Compound & Space group & Case & Functional & Result \\
\hline
monoclinic Pr$_{2}$C$_{2}$H & No. 15 & - & r²SCAN & r2SCAN resistivity of a square wire of width 8 nm at 300 K, including any spin-orbit correction 112.5 micro-ohm cm; electron Drude lifetime τ$_{D}$ at T = 300 K from r2SCAN, with spin–orbit correction if any 12.5 fs; phonon contribution to the electrical resistivity at 77 K (Ziman formula) 10.78 micro-ohm cm; plasma frequency ω$_{p}$ (r²SCAN, with any spin-orbit correction) 2.33 eV; phonon-limited TCR at 300 K (r2SCAN, including any SOC correction) 0.408 % per K; ρ$_{max}$/ρ$_{min}$ over directions (r2SCAN, SOC-corrected where applicable) 2.44 \\
rhombohedral TiLaN$_{2}$ & No. 166 & spin-orbit: if heavy & r²SCAN & r2SCAN resistivity of a square wire of width 8 nm at 300 K, including any spin-orbit correction 45.6 micro-ohm cm \\